First-principles data

Compound; Symmetry; System; Method; Median free path (heat carriers) [nm]; Median speed (heat carriers) [km/s]; Median lifetime (heat carriers) [ps]
titanium iron antimonide Ti2Fe3Sb2; R3m, rhombohedral; for T = 300 K; r²SCAN; 38; 2.9; 13
RuP2O7; P-1; at 600 K; r²SCAN; 21; 3.5; 4.9
Ni2P2Se3S3; P1, triclinic; for T = 300 K; r2SCAN+rVV10; 84; 3.1; 24
copper platinum fluoride CuPtF6; Cc, monoclinic; for T = 300 K; r²SCAN; 13; 1.9; 6.9
magnesium zinc palladium fluoride MgZnPdF6; P-31c, trigonal; for T = 300 K; r²SCAN; 41; 2.7; 11
Sr2TiO4; P21/c; at 300 K; r²SCAN; 15; 2.7; 4.6
sodium strontium bismuth oxide NaSr3BiO6; R-3c, rhombohedral; for T = 300 K; r²SCAN; 33; 2.7; 11
tantalum boride TaB; Cmcm, orthorhombic; for T = 300 K; r²SCAN; 280; 2.2; 95
ZnS; P63mc; at 600 K; r²SCAN; 86; 2.4; 42
Ba2GeSe2S2; P21/m, monoclinic; for T = 600 K; r2SCAN+rVV10; 9.6; 1.8; 4.8
HfTe5; Cmcm; at 600 K; r2SCAN+rVV10; 9.5; 1.5; 6.3
SrPd(SeO3)2; C2/c, monoclinic; for T = 600 K; r²SCAN; 5.7; 2.0; 2.7